Computed values

| compound | space group | functional | remark | result |
|---|---|---|---|---|
| RhCo5 | P-62m | HSE12 | doubtful: it relaxed to a cell whose proportions differ from the given one's by over 8% | cell volume V 77.35 Å³; number of formula units Z 1; volume per atom 12.89 Å³ |
| Ca2IrO4 | Pbca | r²SCAN | - | cell volume V (Z = 4) 352.8 Å³ |
| PtAl3 | P6_3/mmc | r²SCAN | - | cell volume V (8 atoms) 125.9 Å³ |
| C18H12IN3O3 | P-1 | vdW-DF2 | - | cell volume V 813.0 Å³; number of atoms in the cell 74; volume per atom 10.99 Å³ |
| Na5InO4 | P-42m | r²SCAN | - | cell volume V (Z = 1) 151.9 Å³; volume per atom 15.19 Å³ |
| lithium gallium disulfide | R3m | GGA-PBE | - | cell volume V (hexagonal axes) 246.7 Å³; number of formula units Z 3 |
| MgS2 | R-3m | r²SCAN | - | cell volume V (hexagonal axes) 183.5 Å³; number of atoms in the cell 9 |
| Pd6Ni2AuSn3 | C2/m | SG4 | - | cell volume V (24 atoms) 366.4 Å³; volume per atom 15.27 Å³ |
| WMo2C3 | Cm | GGA-PBEsol | - | cell volume V (Z = 2) 122.4 Å³ |
| Be2Si3CN4 | I-4m2 | HSE | - | cell volume V (Z = 2) 172.4 Å³; volume per atom 8.620 Å³ |
| MgHfIrZn | F-43m | GGA-PBEsol | - | cell volume V 260.6 Å³; number of atoms in the cell 16 |
| Rb2SeCl4Br2 | I4/mmm | GGA-PBEsol | - | cell volume V 523.2 Å³; number of atoms in the cell 18 |
| HfNbC2 | P4/mmm | GGA-PBEsol | - | cell volume V (Z = 1) 46.22 Å³ |
| BaSr5SPo3Te2 | Cm | r²SCAN | - | cell volume V (Z = 2) 914.6 Å³ |
| Pt2NiAl3 | P4/mmm | r²SCAN | - | cell volume V 81.19 Å³; number of atoms in the cell 6; volume per atom 13.53 Å³ |
| CuRh | P4/mmm | PET-OMAD-S (machine-learned potential) | - | cell volume V (2 atoms) 25.08 Å³ |
| Sc3MgSi | Cmcm | r²SCAN | - | cell volume V (20 atoms) 439.4 Å³ |
| Mg3O2Te | P-3m1 | revPBE | - | cell volume V 90.46 Å³; number of atoms in the cell 6; volume per atom 15.08 Å³ |
| Ti3WIrCu5 | Amm2 | GGA-PBEsol | - | cell volume V (20 atoms) 268.4 Å³; volume per atom 13.42 Å³ |
| Ru8Ga | I4/mmm | HSEsol | - | cell volume V (18 atoms) 237.3 Å³ |
| NiAl | P213 | r²SCAN | - | cell volume V (8 atoms) 95.95 Å³; volume per atom 11.99 Å³ |
| kotulskite (palladium monotelluride) | - | HSE | - | cell volume V 85.57 Å³; number of atoms in the cell 4 |
| orthorhombic chromium monoboride | - | PET-OMat-S (machine-learned potential) | - | cell volume V 66.66 Å³; number of atoms in the cell 8; volume per atom 8.332 Å³ |
| CuAu-ordered GaAlN2 | P-4m2 | DFT-LDA | - | cell volume V 42.74 Å³; number of formula units Z 1 |